Simulation summary

Compound, Symmetry, Functional, Remark, Result
SrLaLiSSe2, Cmcm, r²SCAN, -, unit cell volume 626.9 Å³; number of formula units Z 4
orthorhombic FeCo4Pt6Zn, Pmm2, HSE06, doubtful: the cell isn't fully relaxed, unit cell volume (12 atoms) 170.6 Å³
ZrTiCu4In2, P4/mmm, SCAN, -, unit cell volume 122.6 Å³; number of atoms in the cell 8
monoclinic Cu2SnS3, -, LDA, -, unit cell volume 456.2 Å³; number of formula units Z 4
orthorhombic Co3OsIr2, Amm2, r²SCAN, -, unit cell volume 150.4 Å³; number of atoms in the cell 12; volume per atom 12.53 Å³
tetragonal ScSbTe, P4/nmm, rSCAN, -, unit cell volume (Z = 2) 165.7 Å³; volume per atom 27.61 Å³
NbN, Fm-3m, PBE, -, unit cell volume 86.30 Å³; number of formula units Z 4
pyrochlore La2Ti2O7, Fd-3m, r²SCAN, -, unit cell volume 1134 Å³; number of formula units Z 8